{"formula": "BiHg4Se2Cl5", "sg": "P21/c", "xc": "r2SCAN+rVV10", "volume [Å³/atom]": 28.8}